Computed values

## rock salt ScN
DFT-HSE06 results
computed bandgap energy: 0.9 eV
measured: band gap 0.9 eV

## Ag₂MnGeTe₄ (I4̄2m)
r2SCAN+rVV10 results
remark: without LO-TO splitting
top zone-centre optical mode: 221 cm⁻¹

## Sr4BiSbBr2 (P2/m)
r2SCAN+rVV10 results
energy above the hull (EAH): 59 meV/atom
crystal binding energy relative to isolated atoms: 3.65 eV/atom
ρ_calc: 4.78 g/cm³
ΔE_f with SOC: -1.638 eV/atom

## Ba₂Zn₃Al₄Sn (P4̄m2)
DFT-r2SCAN results
imaginary part of the interband dielectric function at 3 eV: 16
imaginary part of the interband dielectric function at 5 eV: 5.4

## ScMg (P4/nmm)
DFT-r2SCAN results
mean Bader effective charge Q_B of Sc: 0.65 e
mean Bader effective charge Q_B of Mg: -0.37 e

## Y₂HfO₅ (C2/c)
SevenNet-0 (machine-learned potential) results
V/N: 14 Å3/atom

## MgZrCuAg (F-43m)
DFT-HSE06 results
remark: without LO-TO splitting
top zone-centre optical mode: 249 cm⁻¹

## YCl₃·6H₂O (P2/c)
r2SCAN+rVV10 results
elastic shear modulus: 11.4 GPa
elastic modulus (E): 30.1 GPa
transverse contraction ratio: 0.32
ρ_calc: 2.14 g/cm³
bulk modulus (K): 27.2 GPa
universal anisotropy: 0.57

## CaSc₂Pd₄Zn (R3̄m)
DFT-r2SCAN results
imaginary part of the interband dielectric function at 0.5 eV: 124
imaginary part of the interband dielectric function at 0.75 eV: 45
imaginary part of the interband dielectric function at 1 eV: 22
imaginary part of the interband dielectric function at 1.25 eV: 10
imaginary part of the interband dielectric function at 1.5 eV: 6.3
imaginary part of the interband dielectric function at 2 eV: 7.4

## Sc₂PdAu (Fm3̄m)
DFT-r2SCAN results
elastic shear modulus: 36.3 GPa
elastic modulus (E): 98.9 GPa
transverse contraction ratio: 0.36
ρ_calc: 8.76 g/cm³
bulk modulus (K): 120 GPa
universal anisotropy: 0.14

## KPuGeS₃ (P2₁/m)
r2SCAN+rVV10 results
hole effective mass along the b axis: 5.8 m_e
effective hole mass 2° away from the [101] direction: 45 m_e

## Lu₂Ru₀.₇₅Sn₁.₂₅O₇ (Fd3̄m), random solid solution
DFT-r2SCAN results
V/N: 12 Å3/atom